[r2SCAN+rVV10] Cs3NdAc2Se6 (C2/m, monoclinic) (remark: 4f levels left out): distance to the convex hull = 5 meV per atom, density ρ = 5.52 g/cm³, formation enthalpy with spin-orbit coupling = -2.061 eV per atom
[DFT (r2SCAN)] Rb2KCuF6 (Fm-3m): distance to the convex hull = 0.0 meV per atom, cohesive energy = 3.73 eV per atom, density ρ = 3.84 g/cm³
[r2SCAN+U+rVV10] RbNaMnBr4 (P21/m): distance to the convex hull = 60 meV per atom, density ρ = 3.56 g/cm³
[r2SCAN+rVV10] Rb3SmTb2Te6 (C2/m, monoclinic) (remark: 4f levels left out): distance to the convex hull = 0.0 meV per atom, density ρ = 5.54 g/cm³, formation enthalpy with spin-orbit coupling = -1.647 eV per atom
[DFT (r2SCAN)] B1 AlN: distance to the convex hull = 169 meV per atom, cohesive energy = 5.65 eV per atom, density ρ = 4.14 g/cm³ [experiment: AlN (P63mc): cohesive energy 5.76 eV per atom (heats of formation); AlN (phase not stated): density 3.26 g/cm³ (298 K, hexagonal)]
[r2SCAN+rVV10] Sr5As3H (P63/mcm): distance to the convex hull = 0.0 meV per atom, cohesive energy = 3.64 eV per atom, density ρ = 4.52 g/cm³
[r2SCAN+rVV10] Rb3HoTm2S6 (C2/m, monoclinic) (remark: 4f levels left out): distance to the convex hull = 0.0 meV per atom, density ρ = 5.02 g/cm³
[r2SCAN+rVV10] PtPoBr2 (P21/m, monoclinic): distance to the convex hull = 0.0 meV per atom, cohesive energy = 3.30 eV per atom, density ρ = 8.73 g/cm³, formation enthalpy with spin-orbit coupling = -0.332 eV per atom
[DFT (r2SCAN)] RhF3 (Pnma): distance to the convex hull = 16 meV per atom, cohesive energy = 3.81 eV per atom, density ρ = 5.49 g/cm³
[DFT (r2SCAN)] Ba3Te4O11 (P-1, triclinic): distance to the convex hull = 0.0 meV per atom, cohesive energy = 4.53 eV per atom, density ρ = 5.42 g/cm³, formation enthalpy with spin-orbit coupling = -1.938 eV per atom
[r2SCAN+U] Al2VO(BO3)2 (R32, rhombohedral): distance to the convex hull = 89 meV per atom, density ρ = 2.74 g/cm³
[r2SCAN+U+rVV10] RbTl2MnCl5 (I4/mcm, tetragonal): distance to the convex hull = 19 meV per atom, density ρ = 4.74 g/cm³, formation enthalpy with spin-orbit coupling = -1.530 eV per atom
[r2SCAN+U] Na3In2CrO6 (C2/m): distance to the convex hull = 27 meV per atom, density ρ = 5.29 g/cm³
[r2SCAN+rVV10] RbSmTe2 (R-3m, rhombohedral) (remark: 4f levels left out): distance to the convex hull = 0.0 meV per atom, density ρ = 5.37 g/cm³, formation enthalpy with spin-orbit coupling = -1.655 eV per atom
[r2SCAN+rVV10] ReBr4 (C2/m, monoclinic): distance to the convex hull = 14 meV per atom, cohesive energy = 3.16 eV per atom, density ρ = 6.29 g/cm³, formation enthalpy with spin-orbit coupling = -0.365 eV per atom [experiment: ReBr4 (phase not stated): density 5.47 g/cm³]
[r2SCAN+U+rVV10] Tl2MnI5 (P1, triclinic): distance to the convex hull = 98 meV per atom, density ρ = 5.87 g/cm³, formation enthalpy with spin-orbit coupling = -0.547 eV per atom